{"compound": "Ti₈Ni₂MgLiN₁₂", "space_group": "No. 12", "system": "u: 8.1, double counting: fixed, bands: pbesol, kelvin: 600", "method": "PBEsol+DMFT at 600 K with U = 8.1 eV and a fixed double counting, paramagnetic", "gap in the paramagnetic DMFT spectral function [eV]": 0.0, "DFT+DMFT mass enhancement factor": 2.73, "linear specific-heat coefficient γ (DMFT, per f.u.) [mJ/(mol K²)]": 93.3, "maximum persistent local magnetic moment along one axis in the paramagnetic state (DMFT) [μ_B]": 0.56, "largest unscreened (instantaneous) local moment along one axis within DMFT [μ_B]": 1.38}